Computed values

r²SCAN gives CePtSi2 [Cmcm] a Si 3p electron count per atom (filled states) of 2.8 and a barycentre of the filled part of the Si 3p band referenced to the Fermi energy of -3.69 eV.

r²SCAN gives Y6Mg5Ag [Cmmm] an Y 4d electron count per atom (filled states) of 2.4, a barycentre of the filled part of the Y 4d band referenced to the Fermi energy of -1.19 eV, an Ag 4d electron count per atom (filled states) of 9.7 and a barycentre of the filled part of the Ag 4d band referenced to the Fermi energy of -4.92 eV.

r²SCAN gives Ti4PdAl5 [P4/mmm] a Ti 3d electron count per atom (filled states) of 3.0, a barycentre of the filled part of the Ti 3d band referenced to the Fermi energy of -1.38 eV, a Pd 4d electron count per atom (filled states) of 9.4, a barycentre of the filled part of the Pd 4d band referenced to the Fermi energy of -4.15 eV, an Al 3p electron count per atom (filled states) of 2.4 and a barycentre of the filled part of the Al 3p band referenced to the Fermi energy of -3.20 eV.

r2SCAN+U gives Tl2AcPu3O12 [C2/m] an Ac 5f electron count per atom (filled states) of 0.4, a VBM-referenced center of mass of the occupied Ac 5f partial DOS of -2.20 eV, a Pu 6d electron count per atom (filled states) of 1.6, a VBM-referenced center of mass of the occupied Pu 6d partial DOS of -3.59 eV, a Pu 5f electron count per atom (filled states) of 4.7 and a VBM-referenced center of mass of the occupied Pu 5f partial DOS of -2.04 eV.

r²SCAN gives Sr2PdIrO6 [C2/m] a Pd 4d electron count per atom (filled states) of 8.5, a VBM-referenced center of mass of the occupied Pd 4d partial DOS of -2.34 eV, an Ir 5d electron count per atom (filled states) of 6.1, a VBM-referenced center of mass of the occupied Ir 5d partial DOS of -5.05 eV, an O 2p electron count per atom (filled states) of 5.0 and a VBM-referenced center of mass of the occupied O 2p partial DOS of -3.25 eV.

r²SCAN predicts that Ni4AgIn [F-43m] has an In 5p electron count per atom (filled states) of 2.5 and a barycentre of the filled part of the In 5p band referenced to the Fermi energy of -4.14 eV.

r²SCAN predicts that Nb2CoB2 [Cmmm] has a Nb 4d electron count per atom (filled states) of 4.2, a barycentre of the filled part of the Nb 4d band referenced to the Fermi energy of -3.33 eV, a Co 3d electron count per atom (filled states) of 7.6, a barycentre of the filled part of the Co 3d band referenced to the Fermi energy of -3.01 eV, a B 2p electron count per atom (filled states) of 2.5 and a barycentre of the filled part of the B 2p band referenced to the Fermi energy of -4.77 eV.

r²SCAN gives NbGe2 [I4/mmm] a Nb 4d electron count per atom (filled states) of 4.4, a barycentre of the filled part of the Nb 4d band referenced to the Fermi energy of -2.04 eV, a Ge 4s electron count per atom (filled states) of 1.3, a barycentre of the filled part of the Ge 4s band referenced to the Fermi energy of -8.14 eV, a Ge 4p electron count per atom (filled states) of 2.6 and a barycentre of the filled part of the Ge 4p band referenced to the Fermi energy of -3.28 eV.

r2SCAN+U gives LiMo6Cl13 [P-1] a Mo 4d electron count per atom (filled states) of 4.9, a VBM-referenced center of mass of the occupied Mo 4d partial DOS of -2.02 eV, a Cl 3p electron count per atom (filled states) of 5.4 and a VBM-referenced center of mass of the occupied Cl 3p partial DOS of -2.95 eV.

r²SCAN gives YZrPd6 [P4/mmm] an Y 4d electron count per atom (filled states) of 2.0, a barycentre of the filled part of the Y 4d band referenced to the Fermi energy of -2.87 eV, a Zr 4d electron count per atom (filled states) of 2.8, a barycentre of the filled part of the Zr 4d band referenced to the Fermi energy of -3.12 eV, a Pd 4d electron count per atom (filled states) of 9.3 and a barycentre of the filled part of the Pd 4d band referenced to the Fermi energy of -2.94 eV.

r²SCAN predicts that Ba4Au3Ga [Pmm2] has a Ba 5p electron count per atom (filled states) of 6.0, a barycentre of the filled part of the Ba 5p band referenced to the Fermi energy of -14.28 eV, an Au 5d electron count per atom (filled states) of 9.8, a barycentre of the filled part of the Au 5d band referenced to the Fermi energy of -4.63 eV, a Ga 4s electron count per atom (filled states) of 1.7 and a barycentre of the filled part of the Ga 4s band referenced to the Fermi energy of -5.77 eV.

r²SCAN predicts that La2Cu3Ga5 [P-4m2] has a Ga 4s electron count per atom (filled states) of 1.1, a barycentre of the filled part of the Ga 4s band referenced to the Fermi energy of -6.47 eV, a Ga 4p electron count per atom (filled states) of 2.2 and a barycentre of the filled part of the Ga 4p band referenced to the Fermi energy of -3.13 eV.

r2SCAN+rVV10 gives C13H22O2 [Cc] a C 2p electron count per atom (filled states) of 2.9, a VBM-referenced center of mass of the occupied C 2p partial DOS of -4.58 eV, a H 1s electron count per atom (filled states) of 0.7, a VBM-referenced center of mass of the occupied H 1s partial DOS of -4.94 eV, an O 2p electron count per atom (filled states) of 4.7 and a VBM-referenced center of mass of the occupied O 2p partial DOS of -4.19 eV.

r²SCAN predicts that Cr6RhIr5 [Immm] has a Cr 3d electron count per atom (filled states) of 5.0, a barycentre of the filled part of the Cr 3d band referenced to the Fermi energy of -2.03 eV, a Rh 4d electron count per atom (filled states) of 8.3, a barycentre of the filled part of the Rh 4d band referenced to the Fermi energy of -2.88 eV, an Ir 5d electron count per atom (filled states) of 7.9 and a barycentre of the filled part of the Ir 5d band referenced to the Fermi energy of -3.23 eV.

r²SCAN predicts that NiRhSn4 [I4/mcm] has a Ni 3d electron count per atom (filled states) of 9.0, a barycentre of the filled part of the Ni 3d band referenced to the Fermi energy of -1.79 eV, a Rh 4d electron count per atom (filled states) of 8.5, a barycentre of the filled part of the Rh 4d band referenced to the Fermi energy of -3.09 eV, a Sn 5s electron count per atom (filled states) of 1.4 and a barycentre of the filled part of the Sn 5s band referenced to the Fermi energy of -7.62 eV.

r²SCAN predicts that Sc4AuGa3 [P4/mmm] has a Ga 4p electron count per atom (filled states) of 2.4 and a barycentre of the filled part of the Ga 4p band referenced to the Fermi energy of -2.77 eV.